Calculated properties

With PBEsol, we obtain for Al incorporated on the Ge sublattice (Al(Ge)) (site 2 of 4) in CuZr₂Ge₄ (#63) (6.25% Al doping) a density of states within about 0.4 eV of the Fermi level of 0.334 states/eV per atom. Calculations on AlRuMnTi (#216) with HSE06 yield a density of states within about 0.4 eV of the Fermi level of 0.356 states/eV per atom, a spin polarisation near the Fermi level of 39.98 % and a largest spin moment on one atom of 4.165 μB.